DFT results

With MACE-MPA-0 (machine-learned potential), we obtain for Ba2TiTaO6 in P4/mmm a unit cell volume (10 atoms) of 138.1 Å³.
With DFT (r2SCAN), we obtain for HfO4Pt in I4_1md, #109 a unit cell volume of 282.4 Å³ and a number of atoms in the cell of 24.